Simulation summary

Crystal  Space group  System  Theory  Remark  Result  measured
Sr2Pd3AuZn4  P-4m2  -  r2SCAN meta-GGA  -  E_form -0.57 eV per atom  -
trigonal ZrMoSi₂C₄  P3m1, #156  P3m1 site ordering, fraction of unlike pairs = 10%  mBEEF  -  theoretical VBM–CBM gap 0.00 eV  -
orthorhombic KLiO  Cmce, #64  temperature: 300, bands: hse06, carriers: electrons, doping: 19  strained cells' stresses (r2SCAN)  -  longitudinal elastic modulus (AMSET input) 65 GPa  -
melt-quenched amorphous Co₄₄Fe₂₀Si₁₉B₁₇ (at.%)  -  -  r2SCAN meta-GGA  a learned potential made the glass  harmonic cV at 500 K 0.529 kJ/(kg K); harmonic cV at 600 K 0.539 kJ/(kg K)  -
La5AuZn2  I4/mcm  -  r2SCAN meta-GGA  -  magnetic moment per atom 0.00 μB/atom  -
Ni4Cu5  I4/mmm  -  r2SCAN meta-GGA  -  unscreened intraband plasma energy 5.89 eV; minimum unscreened plasma energy over polarizations 5.84 eV; −ε1/ε2 at 633 nm 0.58; αs (opaque sample) 31 %; T_vis of a 10 nm film 26 %; spectral extent of optical hyperbolicity 0.00 eV  -
AlHfNbO6  P42nm  -  HSE06 hybrid DFT  -  a 4.657 Å; unit-cell edge length c 9.113 Å  -
hexagonal LaPt₄Zn  P6̄m2, #187  -  r2SCAN meta-GGA  -  imaginary part of the interband dielectric function at 3 eV 17; imaginary part of the interband dielectric function at 5 eV 6.6  -
cubic CaCu₃Ga₂Sb₂O₁₂  Pn3̄, #201  -  r2SCAN+U  -  magnitude of the Cu spin magnetic moment with spin-orbit coupling 0.70 Bohr magnetons; net spin moment μS from a spin-orbit calculation 2.99 μB per formula unit  -
monoclinic SrTi₂O₅(100) surface  C2, #5  outermost layer O, subsurface TiO, from the bulk band edges  r2SCAN meta-GGA  -  surface ionization potential (IP) 6.33 eV  -
SrZnOSe  P63mc  -  r2SCAN meta-GGA  -  clamped-ion dielectric permittivity ε(∞) 4.80; ionic dielectric constant 5.59; refr. index 2.19; optical anisotropy Δn 0.233; normal-incidence reflectivity from ε∞ 0.139; electronic polarisability 11.0 Å³ per formula unit  -
trigonal ZrWNbC₃  P3m1, #156  -  PBEsol+DMFT  -  maximum dynamically screened moment of a d shell in the paramagnetic state 0.000 Bohr magnetons; largest instantaneous d-shell magnetic moment 1.649 Bohr magnetons; mass enhancement m*/m 1.020  -
rhombohedral MgGa₂Se₂S₂  R3̄m, #166  gallium-site zinc, at the allowed chemical potentials that minimize its formation energy  r2SCAN+rVV10 with HSE06 band edges  -  ΔHf (EF = E_VBM + Eg/2) 0.31 eV  -
monolayer MoSe2 on NbSe2  -  -  r2SCAN+rVV10  -  energy per unit area to separate the interface into unrelaxed slabs 0.309 J m⁻²; interface distance d 3.40 Å; contact work function 5.81 eV; change in vacuum level upon adsorption of the 2D material -0.337 eV  -
thorianite (thorium oxide)  -  -  r2SCAN meta-GGA  -  aggregate shear modulus 94.2 GPa; elastic stiffness constant C44 76.3 GPa; elastic stiffness constant C66 76.3 GPa  shear modulus 97.2 GPa (298 K, isotropic average from single-crystal elastic constants), C44 79.7 GPa (cubic, single crystal, 298 K)
hexagonal FeNiAs  P6̄2m, #189  parallel spins  DFT (PBEsol)  -  DOS near EF (about ±0.2 eV) 0.801 states/eV per atom; spin polarization near the Fermi level -63.42 %; largest single-site spin moment (m_max) 1.508 Bohr magnetons  -
cubic V₈C₇  P4₃32, #212  single arsenic impurity atom  r2SCAN meta-GGA  -  enthalpy of solution of As substituting for C 3.72 eV; C-site substitutional solution enthalpy of As at solute saturation 3.82 eV; volume change per As atom substituting for C 13.8 Å3  -
orthorhombic nickel sulphate (NiSO₄)  Cmcm, #63  (001) surface, outermost layer a half-occupied layer of Ni, subsurface O  r2SCAN+U  -  outward relaxation of surface Ni atoms relative to the slab center -0.37 Å  -
monoclinic MnTiS₄  P2/m, #10  -  r2SCAN+rVV10  -  hole effective mass along [100] 0.19 m_0; b-axis hole mass mh,b 0.31 m_0; mh* (⊥ ab plane) 5.8 m_0  -
monoclinic MnSnI₄  C2/m, #12  -  r2SCAN+U+rVV10  -  average net Bader charge per Mn atom 1.22 e; average net Bader charge per Sn atom 0.96 e; average net Bader charge per I atom -0.55 e  -
orthorhombic NbMoRh₂Pt₂Zn₂  C222, #21  -  r2SCAN meta-GGA  -  mass density 12.99 g cm⁻³; average nearest-neighbor distance ⟨dNN⟩ 2.722 Å; a 5.559 Å; lattice parameter b 7.584 Å; unit-cell edge length c 5.553 Å; ⟨d⟩ from the Mo site to its 12 NNs 2.739 Å  -
monoclinic Ac(SO₄)F  C2/m, #12  -  r2SCAN meta-GGA  -  formation energy relative to the convex hull 42 meV/atom; atomisation energy per atom 5.42 eV per atom; mass density 4.77 g cm⁻³; SOC-corrected formation energy -2.747 eV per atom  -
LaSnS3  Pnma  -  r2SCAN meta-GGA  -  V/N 22.8 A^3/atom  -
tetragonal Ba₆InGaO₁₀  I4̄2m, #121  -1.5% isotropic strain within the (001) plane  r2SCAN meta-GGA  without LO-TO splitting  highest optical phonon frequency at Γ 629 cm⁻¹  -
Ti2PtAl3  Imma  neutral Ti vacancy (next to 10 Al and 2 Ti), 24-atom cell, from the pure elements  MACE-MPA-0 (machine-learned potential)  -  formation energy 2.21 eV  -
trigonal PbHg₂S₃  P3m1, #156  -  DD-PBE0  -  theoretical direct gap Eg,dir 0.877 eV  -
Nb₂BS MAX phase(0001) surface  -  -  r2SCAN meta-GGA  -  specific surface energy 1.37 J m⁻²  -
monoclinic Y₄Ga₅Si₂  P2/m, #10  -  r2SCAN meta-GGA  -  electronic DOS at the Fermi energy 0.47 per eV per atom  -
Ta4NbIr5  P4/mmm  193Ir Mössbauer spectrum  r2SCAN meta-GGA  -  average isomer shift relative to Ir metal 0.95 mm/s  -
2H-zinc monoselenide  -  -  PBEsol+SOC  -  theoretical direct gap Eg,dir 1.086 eV  band gap 2.8 eV (wurtzite, 0 K, direct)
orthorhombic MnPt₂Ni₅  Cmmm, #65  -  MACE-MPA-0 (machine-learned potential)  without LO-TO splitting  highest optical phonon frequency at Γ 251 cm⁻¹  -
tetragonal CuInTe₂(110) on a tetragonal CuGaTe₂(110) substrate  -  -  r2SCAN+rVV10  -  valence band discontinuity ΔEv (positive if higher in CuInTe₂) -0.04 eV  -